InAuZr in F4̄3m
functional: r2SCAN
constant-volume heat capacity at 50 K: 27.0 J/(mol K)
constant-volume heat capacity at 100 K: 54.3 J/(mol K)
constant-volume heat capacity at 200 K: 68.7 J/(mol K)
constant-volume heat capacity at 298 K: 72.0 J/(mol K)
constant-volume heat capacity at 600 K: 74.1 J/(mol K)
constant-volume heat capacity at 1000 K: 74.7 J/(mol K)

NiSbAsO₆ in P3̄1c
functional: r2SCAN+U
constant-volume heat capacity at 50 K: 16.2 J/(mol K)
constant-volume heat capacity at 100 K: 52.2 J/(mol K)
constant-volume heat capacity at 200 K: 116.1 J/(mol K)
constant-volume heat capacity at 298 K: 157.5 J/(mol K)
constant-volume heat capacity at 600 K: 203.4 J/(mol K)
constant-volume heat capacity at 1000 K: 216.0 J/(mol K)

CoNiCaF₆ in P4₂nm
functional: r2SCAN+U
constant-volume heat capacity at 50 K: 36.0 J/(mol K)
constant-volume heat capacity at 100 K: 92.7 J/(mol K)
constant-volume heat capacity at 200 K: 164.7 J/(mol K)
constant-volume heat capacity at 298 K: 192.6 J/(mol K)
constant-volume heat capacity at 600 K: 216.0 J/(mol K)
constant-volume heat capacity at 1000 K: 221.4 J/(mol K)

FeLuBa₂O₆ in Fm3̄m
functional: r2SCAN+U
constant-volume heat capacity at 50 K: 39 J/(mol K)
constant-volume heat capacity at 100 K: 98 J/(mol K)
constant-volume heat capacity at 200 K: 172 J/(mol K)
constant-volume heat capacity at 298 K: 206 J/(mol K)
constant-volume heat capacity at 600 K: 237 J/(mol K)
constant-volume heat capacity at 1000 K: 245 J/(mol K)